DFT results

* tetragonal EuAg2Zn2 in I4/mmm, with the lattice vectors of CaAg2Zn2: hybrid DFT (HSE06) density of states within about 0.2 eV of the Fermi level 0.405 states/eV per atom, spin polarisation near the Fermi level 12.91 %, largest spin moment on one atom 7.055 μB
* hexagonal Y3IrAl3SnGe in P-6, [11-20] axis strained uniaxially by +1.5%: rev-vdW-DF2 density of states within about 0.2 eV of the Fermi level 0.261 states/eV per atom
* trigonal VReS3Te in P3m1: PBEsol+SOC density of states within about 0.2 eV of the Fermi level 0.759 states/eV per atom
* La2Cu3AlSn4 in P-4m2: DFT-LDA density of states within about 0.2 eV of the Fermi level 0.238 states/eV per atom
* orthorhombic MgNi2O3 in Cmmm: SCAN+rVV10 density of states within about 0.2 eV of the Fermi level 0.249 states/eV per atom, spin polarisation near the Fermi level 5.05 %, largest spin moment on one atom 0.760 μB
* RuCuGa2 in P4/mmm, on the lattice of RuIrGa2: DFT (PBEsol) density of states within about 0.2 eV of the Fermi level 0.486 states/eV per atom, mean Fermi velocity 5.436 10⁵ m/s, Drude plasma energy (mean over directions) 6.013 eV, Drude plasma energy (in the basal plane) 6.383 eV, Drude plasma energy (along c) 5.196 eV, resistivity times mean free path, ρλ (mean over directions) 9.362 10⁻¹⁶ Ω m²
* tetragonal Rh2CuSi in P4/mmm: sX-LDA density of states within about 0.2 eV of the Fermi level 0.199 states/eV per atom, mean Fermi velocity 10.05 10⁵ m/s
* rhombohedral La4Lu in R-3m, under 2 GPa pressure: DFT-LDA density of states within about 0.2 eV of the Fermi level 1.719 states/eV per atom
* LaNiO3 in Imma, +1.5% shear strain between [010] and [001]: hybrid DFT (HSE06) density of states within about 0.2 eV of the Fermi level 0.176 states/eV per atom, energy relative to the unstrained cell 0.744 meV/atom, shear stress 1.435 GPa
* monoclinic Ni2GeSi in P2_1/m, (001) slab, 5.7 Å thick: DFT-LDA density of states within about 0.2 eV of the Fermi level 0.545 states/eV per atom
* cubic Sc2RuAl in Fm-3m: DFT (PBEsol) density of states within about 0.2 eV of the Fermi level 0.551 states/eV per atom, mean Fermi velocity 4.671 10⁵ m/s, shear modulus (Hill average) 42.33 GPa, Young's modulus (Hill average) 113.6 GPa, elastic constant C11 158.5 GPa, elastic constant C12 100.8 GPa
* trigonal TaNbAgS4 in P3m1: DFT-LDA density of states within about 0.2 eV of the Fermi level 0.423 states/eV per atom